[GAM] Pt2 Rh2 Ti3 V1 [Fmmm] (remark: not the ground state; doubtful): unit-cell volume = 481.3 Å³, number of atoms in the cell = 32, volume per atom = 15.04 Å³
[r2SCAN+D3(BJ)] MgAl2SnO6 [P-3m1]: unit-cell volume = 110.2 Å³, number of atoms in the cell = 10
[r2SCAN meta-GGA] Tl2CuFeO5 [P-6m2]: unit-cell volume (Z = 1) = 122.9 Å³, volume per atom = 13.65 Å³
[HSE06 hybrid DFT] Co2 Ge1 Si1 [P2_1]: unit-cell volume = 88.70 Å³, number of formula units Z = 2, volume per atom = 11.09 Å³
[r2SCAN+rVV10] Br8 Hg2 Pd1 Tl2 [C2/m]: unit-cell volume = 777.7 Å³, number of formula units Z = 2, volume per atom = 29.91 Å³
[DFT-LDA] Ge2 Pb1 Si5 [R3m]: unit-cell volume (hexagonal axes, 24 atoms) = 525.8 Å³, volume per atom = 21.91 Å³
[r2SCAN+rVV10] Pt2 S3 Se3 W1 [Cm]: unit-cell volume = 360.4 Å³, number of formula units Z = 2
[r2SCAN meta-GGA] IrAl2 [Cmcm]: unit-cell volume (36 atoms) = 543.6 Å³, volume per atom = 15.10 Å³
[PBEsol+D3(BJ)] LiCuCl2 [P4/mmm]: unit-cell volume (Z = 1) = 61.19 Å³
[r2SCAN meta-GGA] Ag1 Ga4 Zn7 [P-3m1]: unit-cell volume (12 atoms) = 188.4 Å³
[TM] Ba1 Cu4 Pt1 [P-6m2]: unit-cell volume = 100.3 Å³, number of atoms in the cell = 6, volume per atom = 16.72 Å³
[r2SCAN meta-GGA] Ba2 Bi1 Lu1 O6 [R-3]: unit-cell volume (hexagonal axes) = 465.0 Å³, number of atoms in the cell = 30
[SevenNet-l3i5 (machine-learned potential)] Mn2CoIn [F-43m]: unit-cell volume = 236.0 Å³, number of formula units Z = 4
[GGA-PBEsol] MgCu2In [P63/mmc]: unit-cell volume (8 atoms) = 129.9 Å³
[GGA-PBE] ordered PbZr0.5Ti0.5O3 [R3m]: unit-cell volume (hexagonal axes, 30 atoms) = 414.6 Å³
[GGA-PBEsol] Ir1 Nb7 [R-3m]: unit-cell volume (hexagonal axes) = 813.4 Å³, number of atoms in the cell = 48